Calculated properties

LiCaPb intermetallic (space group P6̄m2) by PBEsol+SOC => electrical resistivity at 300 K 76.0 uOhm cm
L12 TaIr₃ by PBEsol+SOC => electrical resistivity at 300 K 9.8 uOhm cm
iridium gallium germanide (Ir₄Ga₃Ge) (space group P4/mmm) by PBEsol => electrical resistivity at 300 K 12.8 uOhm cm
MgRhZn intermetallic (space group Imma) by r2SCAN => electrical resistivity at 300 K 9.8 uOhm cm
CrB-type NdPt by r2SCAN => electrical resistivity at 300 K 15.0 uOhm cm
Mg₄AuIn₂ intermetallic (space group I4/mmm) by PBEsol+SOC => electrical resistivity at 300 K 8.7 uOhm cm
Nb₆MoSn intermetallic (space group Pm3̄) by r2SCAN => electrical resistivity at 300 K 55.8 uOhm cm
TaRuNiCu intermetallic (space group Pmmm) by r2SCAN => electrical resistivity at 300 K 13.5 uOhm cm
L12 HfAl3 (space group Pm-3m) by r2SCAN => electrical resistivity at 300 K 8.2 uOhm cm [lab value: HfAl3 (I4/mmm): resistivity = 16.8 μΩ cm (293 K)]
TiNb₂ intermetallic (space group Fd3̄m), in the TiW₂ lattice by r2SCAN (remark: doubtful) => electrical resistivity at 300 K 75.0 uOhm cm
barium copper phosphide (Ba₂Cu₃P) (space group Pmm2), in the Ba₂Pd₃P lattice by r2SCAN => electrical resistivity at 300 K 45.4 uOhm cm
Mn₃NiN antiperovskite by PBEsol => electrical resistivity at 300 K 180.0 uOhm cm
IrPt7 (space group Fm-3m) by r2SCAN => electrical resistivity at 300 K 14.8 uOhm cm
zirconium rhodium aluminum germanide (Zr₃RhAl₃Ge₂) (space group P6̄2m) by PBEsol => electrical resistivity at 300 K 163.7 uOhm cm
barium ruthenium nickel germanide (BaRuNiGe₂) (space group I4̄m2) by PBEsol => electrical resistivity at 300 K 28.2 uOhm cm
zirconium arsenide (Zr₃As) (space group P4₂/n) by PBEsol => electrical resistivity at 300 K 230.0 uOhm cm